Simulation summary

[r2SCAN+rVV10] CdSi4P4Te [P21/m, no. 11]: total magnetic moment per formula unit = 0.00 μB
[r2SCAN+rVV10] AgCuSiSe3 [Cc]: total magnetic moment per formula unit = 0.00 μB
[r²SCAN] TaZn2 [P63/mmc]: total magnetic moment per formula unit = 0.00 μB
[r²SCAN] LaCr3Sn [P21/m, no. 11]: total magnetic moment per formula unit = 0.00 μB
[GGA-PBEsol] U3Fe2NiAl3 [P-62m, no. 189] (remark: doubtful; another spin order may be lower): total magnetic moment per formula unit = 3.09 μB
[r2SCAN+rVV10] Ta2V3Ru [P-3m1, no. 164]: total magnetic moment per formula unit = 0.00 μB
[LDA] CrFe2Al [P4/mmm, no. 123]: total magnetic moment per formula unit = 0.00 μB
[HSE] Mn2AlSi [I4/mmm, no. 139] (remark: other calculations of this phase find no net moment): total magnetic moment per formula unit = 6.20 μB